Calculated properties

Calculations on KI (No. 63) with DFT (LDA) yield a unit cell volume of 290.4 Å³, a number of formula units Z of 4 and a volume per atom of 36.30 Å³. With DFT (r2SCAN), we obtain for Sr2AlO4 (I4/mmm) a conventional cell volume of 179.4 Å³ and a number of atoms in the cell of 14. With r2SCAN+U, we obtain for V₄MnO₅ (No. 63) a volume of the unit cell (Z = 4) of 409.6 Å³. Calculations on GaInMo₂O₈ (No. 44) with DFT (r2SCAN) yield a unit-cell volume of 272.4 Å³, a number of formula units Z of 2 and a volume per atom of 11.35 Å³. Calculations on Sr₄Sb₂Se (No. 55) with r2SCAN+rVV10 yield a cell volume (Z = 2) of 522.1 Å³. With DFT-PBEsol, we obtain for hexagonal Co₃N a unit cell volume of 73.80 Å³ and a number of atoms in the cell of 8. With DFT (r2SCAN), we obtain for Fe₂ZnS₄ (No. 82) a conventional cell volume of 289.0 Å³ and a number of formula units Z of 2. Calculations on Ni₃Ba₂ (No. 164) with DFT-PBEsol yield a volume of the conventional unit cell (5 atoms) of 133.4 Å³ and a volume per atom of 26.68 Å³. With r2SCAN+rVV10, we obtain for Pa₂LiCs₃Se₆ (No. 12) a unit cell volume of 788.2 Å³, a number of formula units Z of 2 and a volume per atom of 32.84 Å³. With PET-OMAD-S (machine-learned potential), we obtain for LaAgIn3 (I4mm) a cell volume V (Z = 2) of 249.7 Å³. With PET-OMat-S (machine-learned potential), we obtain for AgPtIn3 (P2/m) a unit-cell volume of 221.2 Å³ and a number of formula units Z of 2. With r2SCAN+rVV10, we obtain for olivine-type HoLiSiO₄ a volume of the conventional unit cell of 326.5 Å³ and a number of atoms in the cell of 28. Calculations on KSrPS4 (Pnma) with r2SCAN+rVV10 yield a cell volume V (28 atoms) of 723.0 Å³. Calculations on ε1-Cu₃Ge with OFR2 yield a volume of the unit cell of 97.52 Å³, a number of atoms in the cell of 8 and a volume per atom of 12.19 Å³. With r2SCAN+rVV10, we obtain for RhSb (No. 194) a cell volume V (Z = 2) of 75.84 Å³. With r2SCAN+rVV10, we obtain for Ti₃PO₂ (No. 164) a unit-cell volume of 68.73 Å³, a number of atoms in the cell of 6 and a volume per atom of 11.46 Å³. Calculations on IrRu (No. 123) with DFT (LDA) yield a volume of the conventional unit cell (Z = 1) of 26.77 Å³. Calculations on ZnMn₆GeN₂ (No. 123) with DFT (r2SCAN) yield a conventional cell volume of 126.3 Å³ and a number of formula units Z of 1. Calculations on Cd₂Cs₅As₃ (No. 139) with DFT (LDA) yield a conventional cell volume (Z = 2) of 658.2 Å³. Calculations on A15 SnNb₃ with DFT-PBE yield a conventional cell volume (8 atoms) of 150.3 Å³. With rev-vdW-DF2, we obtain for Sn₃Se₄Te₂ (No. 164) a unit-cell volume (9 atoms) of 250.5 Å³ and a volume per atom of 27.84 Å³. With DFT-PBE, we obtain for CoIrSi₄ (No. 166) a cell volume (hexagonal axes, 18 atoms) of 255.5 Å³. With DFT (r2SCAN), we obtain for Y3Al (Pm-3m) a volume of the unit cell (Z = 1) of 110.2 Å³ and a volume per atom of 27.55 Å³. With MACE-MPA-0 (machine-learned potential), we obtain for Zn₃MgS₃Te (No. 38) a volume of the unit cell of 370.1 Å³ and a number of formula units Z of 2. With PET-OMAD-S (machine-learned potential), we obtain for zinc-blende CdSe a conventional cell volume (8 atoms) of 225.2 Å³. With PET-OMAD-S (machine-learned potential), we obtain for PdNi₃O₄ (No. 69) a cell volume V of 327.6 Å³, a number of formula units Z of 4 and a volume per atom of 10.24 Å³. Calculations on GaBa₂O₃Br (No. 129) with DFT-PBEsol yield a cell volume V (Z = 2) of 256.5 Å³. Calculations on Zn₃CdS₃Se (No. 8) with DFT (r2SCAN) yield a unit cell volume of 347.9 Å³, a number of formula units Z of 2 and a volume per atom of 21.75 Å³. Calculations on NiPd₂RuSi₄ (No. 6) with DFT-PBEsol yield a cell volume (8 atoms) of 108.1 Å³. With DFT-PBEsol, we obtain for TiSi₂ (No. 225) a unit cell volume of 202.9 Å³ and a number of atoms in the cell of 12. With hybrid DFT (HSE06), we obtain for Cd₂Pd₃ (No. 139) a unit-cell volume (10 atoms) of 166.7 Å³ and a volume per atom of 16.67 Å³. With DFT (r2SCAN), we obtain for ZnMgO₂ (No. 8) a unit cell volume (16 atoms) of 188.9 Å³.